Calculations on Ni$_8$CuAu$_3$ (space group P$\bar{6}$m2) with PBEsol+DMFT yield a Sommerfeld coefficient γ of 162.7 mJ/(mol K²).